With GGA-PBEsol, we obtain for Ni4AgPt3 (P2/m, monoclinic) a unit-cell volume (Z = 1) of 104.8 Å³ and a volume per atom of 13.10 Å³. Calculations on ZrCu2Li2Se4 (C2/m, monoclinic) with r²SCAN yield a unit-cell volume of 350.1 Å³, a number of formula units Z of 2 and a volume per atom of 19.45 Å³. With r²SCAN, we obtain for SmPm3Na4S8 (R-3m, rhombohedral) a unit-cell volume (hexagonal axes, Z = 3) of 1151 Å³. With r²SCAN, we obtain for LaCuGa6 (P4/mmm) a unit-cell volume (Z = 1) of 148.8 Å³. With PBE+D3, we obtain for ordered In0.2Ga0.8N (I-4m2, tetragonal) a unit-cell volume of 249.9 Å³ and a number of atoms in the cell of 20. Calculations on Al5SbPAs3 (Cm) with GGA-PBEsol yield a unit-cell volume of 470.8 Å³, a number of formula units Z of 2 and a volume per atom of 23.54 Å³. Calculations on In2Ag2Te3Se (Pc, monoclinic) with HSE06 yield a unit-cell volume of 522.7 Å³ and a number of formula units Z of 2. With r²SCAN, we obtain for chalcopyrite CuGaTe2 (I-42d) a unit-cell volume of 437.0 Å³, a number of atoms in the cell of 16 and a volume per atom of 27.31 Å³. With EAM (force field), we obtain for MgPtAu6 (I4/mmm) a unit-cell volume of 272.3 Å³, a number of atoms in the cell of 16 and a volume per atom of 17.02 Å³. Calculations on InS (Pnnm, orthorhombic) with r²SCAN+rVV10 yield a unit-cell volume (Z = 4) of 189.4 Å³ and a volume per atom of 23.68 Å³. With LDA, we obtain for Ge2In2O5 (P-3m1) a unit-cell volume (Z = 1) of 116.7 Å³. Calculations on ordered Hf0.5Zr0.5B (Amm2, orthorhombic) with MACE-MPA-0 (machine-learned potential) yield a unit-cell volume of 104.6 Å³, a number of atoms in the cell of 8 and a volume per atom of 13.08 Å³. Calculations on AlMn5Nb4 (P4/mmm, tetragonal) with r²SCAN yield a unit-cell volume (10 atoms) of 146.2 Å³. Calculations on InGaSeTe (P3m1) with PET-OMat-S+D3(BJ) (machine-learned potential) yield a unit-cell volume of 474.5 Å³ and a number of atoms in the cell of 16. With r²SCAN, we obtain for OsTi3 (Pm-3n, cubic) a unit-cell volume of 125.0 Å³ and a number of atoms in the cell of 8. With r²SCAN, we obtain for Al3Sr2Ge4 (Cmce, orthorhombic) a unit-cell volume (36 atoms) of 764.3 Å³. With PW91, we obtain for YPtBi (F-43m) a unit-cell volume of 307.0 Å³ and a number of formula units Z of 4. With PET-OMat-S (machine-learned potential), we obtain for Ge7Si9 (P3m1, trigonal) a unit-cell volume of 348.0 Å³ and a number of formula units Z of 1. With PBE+U, we obtain for CrK3F6 (Fm-3m, cubic) a unit-cell volume of 706.4 Å³ and a number of atoms in the cell of 40. Calculations on BiMgO3 (R-3, rhombohedral) with MACE-MPA-0 (machine-learned potential) yield a unit-cell volume (hexagonal axes) of 417.8 Å³ and a number of formula units Z of 6. With r²SCAN, we obtain for W4AlGa (Cmmm) a unit-cell volume (12 atoms) of 185.8 Å³. Calculations on Al3InP4 (Amm2, orthorhombic) with r²SCAN yield a unit-cell volume of 346.9 Å³ and a number of formula units Z of 2. With r²SCAN+rVV10, we obtain for Ga4BSb5 (Imm2, orthorhombic) a unit-cell volume (Z = 2) of 521.6 Å³ and a volume per atom of 26.08 Å³. With r²SCAN, we obtain for NiAs-type TiTe a unit-cell volume of 85.40 Å³, a number of formula units Z of 2 and a volume per atom of 21.35 Å³.